crystal	space group	case	method	remark	result
Nb2Pd3Se8	Pbam, #55	Ce incorporated on the Pd sublattice, 4g site at (0.14, 0.28, 0)	r2SCAN with HSE06 band edges	further charges may be stable	transition level above valence band (+2/+1) 0.23 eV; transition level below conduction band (+2/+1) 0.78 eV; transition level above valence band (+1/0) 0.83 eV; transition level below conduction band (+1/0) 0.17 eV
LaAg$_{3}$In$_{2}$	No. 12	-	r2SCAN	-	interband ε2 (0.5 eV) 68; interband ε2 (0.75 eV) 55; interband ε2 (1 eV) 45; interband ε2 (1.25 eV) 35; interband ε2 (1.5 eV) 32; interband ε2 (2 eV) 21